Simulation summary

Calculations on Eu2STe [No. 123] with PBE (remark: another spin order may be lower) yield a magnetic moment per formula unit of 14.0 μB.
With DD-RSH-CAM, we obtain for Mn(dca)2 [No. 136] (remark: not the ground state) a net moment per formula unit of 5.00 μB.
With r²SCAN, we obtain for YTh3In2 [No. 42] a net magnetic moment of 0.00 μB/formula unit.
With PBEsol, we obtain for Zr3Mo3GeC5 [No. 160] a total magnetization of 0.00 μB per formula unit.
With r2SCANh, we obtain for silicon dicarbide [No. 96] a total magnetic moment per formula unit of 0.00 μB.
Calculations on PbHgInF7 [No. 8] with HSE06 yield a magnetic moment of 0.00 μB per formula unit.
With r²SCAN, we obtain for Ti2Fe12P7 [No. 174] a magnetic moment of 0.00 μB per formula unit.
Calculations on CaLaFeTiO6 [P21] with r²SCAN yield a magnetic moment of 0.00 μB/formula unit.
With r2SCAN+U, we obtain for Na2PbNpBr8 [No. 10] a total magnetic moment per formula unit of 3.0 Bohr magnetons.
Calculations on sulfur(II) bromide [No. 122] with rev-vdW-DF2 yield a total magnetization of 0.00 μB per formula unit.
Calculations on PtGe4 [No. 68] with r²SCAN yield a magnetic moment of 0.00 μB/formula unit.
With r²SCAN, we obtain for YAsO4 [P21/c] a net magnetic moment of 0.00 μB/formula unit.
With r²SCAN, we obtain for Lu5ZrMnCo9Si2 [No. 156] a total magnetization of 9.44 μB per formula unit.
Calculations on Y2ZnGeO6 [No. 121] with r²SCAN yield a magnetic moment per formula unit of 0.00 μB.
With r²SCAN, we obtain for Y10Ge6C [No. 162] a net moment per formula unit of 0.00 μB.
Calculations on SrGePN3 [No. 12] with r²SCAN yield a total spin moment of 0.00 μB/formula unit.
With r²SCAN, we obtain for BaIr5B3 [No. 187] a total magnetic moment per formula unit of 0.00 μB.
With r²SCAN, we obtain for Ru6Ag5Zn2Al2Ge3 [No. 123] a total spin moment of 0.00 μB per formula unit.
Calculations on Lu3ScBi4 [No. 221] with r²SCAN yield a total spin moment per formula unit of 0.00 μB.
With r²SCAN, we obtain for Fe4Al3 [No. 139] (remark: other calculations of this phase find no net moment) a magnetic moment of 9.34 μB per formula unit.
With r²SCAN, we obtain for Hf3ZrO [No. 148] a net magnetic moment of 0.00 μB/formula unit.
Calculations on FeCoSi [No. 194] with r²SCAN yield a magnetic moment of 3.22 μB per formula unit.
Calculations on Sn2Sb2O6(C2O4) [No. 12] with r2SCAN+U+rVV10 yield a net moment of 0.00 μB/formula unit.
With r²SCAN, we obtain for Ta3WMo [No. 12] a magnetic moment of 0.00 μB per formula unit.
With HSE06, we obtain for WTi3N4 [No. 25] (remark: another spin order may be lower) a magnetic moment per formula unit of 1.97 μB.
With AM05, we obtain for FeAs3O7 [No. 20] (remark: not the ground state) a total spin moment of 1.98 μB/formula unit.
Calculations on ThSiCl [P-3m1] with optB86b-vdW yield a total magnetic moment per formula unit of 0.00 μB.
Calculations on SrOsSi [P4/nmm] with PBE yield a magnetic moment of 0.00 μB per formula unit.
With PBEsol, we obtain for Sc4SbI5 [No. 12] a total magnetic moment of 0.00 μB per formula unit.
Calculations on La3MgAlS7 [P63] with r²SCAN yield a total magnetic moment per formula unit of 0.00 μB.
Calculations on Na2ScInSe4 [No. 166] with r²SCAN yield a magnetic moment of 0.00 μB per formula unit.
With r2SCAN+rVV10, we obtain for cubic spinel MgV2O4 (remark: not the ground state) a net moment per formula unit of 4.00 μB.